LaPdSnGe [Cmcm] by r²SCAN => energy above hull 17 meV/atom, cohesive energy 4.64 eV/atom, states at Fermi level 0.38 per eV per atom, unenhanced Sommerfeld coefficient 3.56 mJ/(mol K²), density 7.72 g/cm³, formation energy with spin-orbit coupling -0.852 eV/atom
La5ScZn6 [Immm] by r²SCAN => energy above hull 27 meV/atom, cohesive energy 3.02 eV/atom, states at Fermi level 1.08 per eV per atom, unenhanced Sommerfeld coefficient 30.5 mJ/(mol K²), density 6.29 g/cm³